Simulation summary

According to DFT-r2SCAN, CoB (cobalt monoboride) (#62) has a TDDFT absorption depth at 30.4 nm of 20.3 nm, a TDDFT absorption depth at 58.4 nm of 5.3 nm, a 30.4 nm reflectivity calculated with time-dependent DFT of 1.59 % and a 58.4 nm reflectivity calculated with time-dependent DFT of 35.8 %.